Calculated properties

compound	symmetry	case	theory	result
fluorite-type nickel disilicide	-	+2% (001) biaxial strain, out-of-plane dimension fixed	GGA-PBEsol	basal-plane ρλ 12.37 10⁻¹⁶ Ω m²; out-of-plane (c-axis) ρλ product 13.08 10⁻¹⁶ Ω m²; ΔE vs. the undeformed cell 10.57 meV atom⁻¹; mean biaxial stress (tension positive) 6.143 GPa
InTaZr2	P4/mmm	-	r²SCAN	basal-plane ρλ 9.003 10⁻¹⁶ Ω m²; out-of-plane (c-axis) ρλ product 24.57 10⁻¹⁶ Ω m²
Ni2PdRhGe2	P4mm	-	GGA-PBEsol	basal-plane ρλ 14.89 10⁻¹⁶ Ω m²; out-of-plane (c-axis) ρλ product 18.83 10⁻¹⁶ Ω m²; ν_H 0.362; longitudinal sound speed in the polycrystalline material 5.335 km s⁻¹; transverse elastic wave velocity in the polycrystal 2.478 km s⁻¹; Debye temperature (elastic) 353.4 K
GaAgY2	P4/mmm	-	r²SCAN	basal-plane ρλ 17.18 10⁻¹⁶ Ω m²; out-of-plane (c-axis) ρλ product 16.75 10⁻¹⁶ Ω m²
LiRh2Ti	P4/mmm	lattice parameters set to TiRh2Zn values	GGA-PBEsol	basal-plane ρλ 11.48 10⁻¹⁶ Ω m²
La2SbSe	R-3m	lattice parameters set to La2AsSe values	r²SCAN	basal-plane ρλ 22.38 10⁻¹⁶ Ω m²; out-of-plane (c-axis) ρλ product 18.59 10⁻¹⁶ Ω m²
NiRu2	P-3m1	+2.4% (0001) biaxial strain, out-of-plane dimension fixed	GGA-PBEsol	basal-plane ρλ 3.885 10⁻¹⁶ Ω m²; out-of-plane (c-axis) ρλ product 6.671 10⁻¹⁶ Ω m²; ΔE vs. the undeformed cell 30.87 meV atom⁻¹; mean biaxial stress (tension positive) 15.39 GPa
ordered Ba0.5Ca0.5	P6_3/mmc	-	GGA-PBEsol	basal-plane ρλ 31.04 10⁻¹⁶ Ω m²; out-of-plane (c-axis) ρλ product 24.79 10⁻¹⁶ Ω m²
GaAg2Ba	R-3m	-	GGA-PBEsol	basal-plane ρλ 11.30 10⁻¹⁶ Ω m²; out-of-plane (c-axis) ρλ product 49.12 10⁻¹⁶ Ω m²; ν_H 0.322; longitudinal sound speed in the polycrystalline material 3.203 km s⁻¹; transverse elastic wave velocity in the polycrystal 1.642 km s⁻¹; Debye temperature (elastic) 185.8 K
GaNiMo	I4mm	lattice parameters set to TaNiGa values	optPBE-vdW	basal-plane ρλ 8.941 10⁻¹⁶ Ω m²; out-of-plane (c-axis) ρλ product 15.15 10⁻¹⁶ Ω m²
MgPtCu2	P4/mmm	-	r²SCAN	basal-plane ρλ 11.96 10⁻¹⁶ Ω m²; out-of-plane (c-axis) ρλ product 19.34 10⁻¹⁶ Ω m²
Hf2O	P-3m1	lattice parameters set to Ti2O values	GGA-PBEsol	basal-plane ρλ 22.30 10⁻¹⁶ Ω m²; out-of-plane (c-axis) ρλ product 9.758 10⁻¹⁶ Ω m²